DFT results

1. lanthanum aluminate (LaAlO₃), interstitial copper (Cuᵢ) diffusion, rhombohedral, 2+ charge state, unpaired electrons: 1: RPA+ on HSE06's orbitals (remark: this method missed its lab check) migration barrier in all three dimensions 2.19 eV
2. Rb2MnSnS4 (I-42m): PBEsol formation energy -0.82 eV per atom